Co2RuW2Si4 in P3m1, trigonal was studied in DFT-PBEsol, where its elastic constant C33 equals 369.7 GPa, its elastic constant C44 equals 79.60 GPa, its ν (Hill average) equals 0.319, its polycrystalline P-wave velocity equals 6.093 km s⁻¹, its isotropic aggregate VS equals 3.141 km s⁻¹ and its θD from the mean sound velocity equals 431.5 K.
ZrSe2 in P63mc, hexagonal was studied in r2SCAN+D3(BJ), where its elastic constant C33 equals 35.99 GPa, its elastic constant C44 equals 7.04 GPa and its ν (Hill average) equals 0.249.